DFT results

We ran r²SCAN on BeHg5Te6 (Cm, monoclinic) and found that its cell volume V is 790.1 Å³ and its number of atoms in the cell is 24.

We ran PBEsol on Cu2AgNi3O6 (C2/m, monoclinic) and found that its cell volume V is 231.7 Å³ and its number of atoms in the cell is 24.

We ran r²SCAN on Li2Ca2MgSn2Te6 (R3m, rhombohedral) and found that its unit cell volume (hexagonal axes, Z = 3) is 1145 Å³ and its volume per atom is 29.35 Å³.

We ran r2SCAN+U+rVV10 on Rb3Ni2Cl8 (C2) and found that its cell volume (Z = 2) is 742.6 Å³.

When Nb2Cu (I4/mcm, tetragonal) is calculated with SevenNet-0 (machine-learned potential), the cell volume is 194.4 Å³, the number of atoms in the cell is 12 and the volume per atom is 16.20 Å³.

When TiCo3CuAl (Amm2) is calculated with MACE-MPA-0 (machine-learned potential), the cell volume V is 147.0 Å³ and the number of formula units Z is 2.

When MoPd3 (P63/mmc) is calculated with HSE06, the cell volume is 117.8 Å³ and the number of formula units Z is 2.

When Ga2S3 (R-3c, rhombohedral) is calculated with r2SCAN+rVV10, the cell volume V (hexagonal axes, 30 atoms) is 540.0 Å³.